First-principles data

Mo2FePt [Pmmm] by r2SCAN => electronic density of states N(EF) with SO coupling 0.74 per eV per atom
GeSiSe3 [C2/m], electrons by r2SCAN+SOC (remark: The undoped crystal's own electrons and holes change the coefficient by 10 μV/K or more up to 10¹⁸ per cm³ at 900 K, and the second set's often at heavier doping and lower temperature too. Those values hang on the gap, and on giving electrons and holes the same relaxation time. r2SCAN usually makes a gap too narrow. HSE06 gives these bands a gap of 1.55 eV) => max. power factor/τ (T = 600 K) 24 ×10¹⁰ W/(m K² s), max. power factor/τ (T = 900 K) 43 ×10¹⁰ W/(m K² s)
AlSb (100) [F-43m] on top of BaMg2As2 (10-11) [P-3m1] by r2SCAN+rVV10 with HSE06 band edges => valence band offset Ev(AlSb) − Ev(BaMg2As2) 0.538 eV, conduction band offset Ec(AlSb) − Ec(BaMg2As2) 0.518 eV
gallium vanadate (GaVO4) [C2/m, No. 12], Co substitutional on Ga (Co(Ga)), in the growth that favours it most by r2SCAN with HSE06 band edges (remark: further charges may be stable) => defect formation energy at mid-gap 0.29 eV
SrZrTeO6 [P312, No. 149], at 9 GPa by HLE17 => electron effective mass 0.78 m₀
ZnNi2Br6 [P-31m, No. 162], on the lattice of CdNi2Br6 by G0W0+BSE => lowest direct exciton binding energy 3.188 eV, spectral position of the lowest-energy bright exciton 4.763 eV
FrTlSb [C2/m] by r2SCAN+rVV10 shifted to the HSE06 gap => refractive index (589 nm, 14° from c) 2.99, index of refraction along b at a wavelength of 589 nm 3.30, principal refractive index at 589 nm (43° from a) 3.38
InCr5Se8 [C2/m, No. 12] by r2SCAN => electron DOS effective mass 1.4 m₀, effective density of states at the conduction band edge at 300 K 4.3e+19 per cm³, energy separation to the next conduction band of the same spin 0.05 eV, opposite-spin CB edge relative to the overall CB minimum 0.56 eV, effective hole mass 1.4 m₀, mdh* 1.6 m₀
WGa2 [R-3m, No. 166] by BEEF-vdW => D(E) averaged from about 0.2 eV below to about 0.2 eV above EF 0.693 states/eV per atom
PbY2CoO6 [P21/c, No. 14] by r2SCAN+U => formation energy relative to the convex hull 74 meV atom⁻¹, mass per unit volume 7.06 g/cm³, energy of formation including the spin-orbit interaction -2.502 eV/atom
Ca3Ni2Sn7 [Cmmm, No. 65] by r2SCAN => ε′(633 nm) -3.1, Im(ε) at 633 nm 16
Y2SiTe [C2/m, No. 12] by PBEsol => D(E) averaged from about 0.4 eV below to about 0.4 eV above EF 0.318 states/eV per atom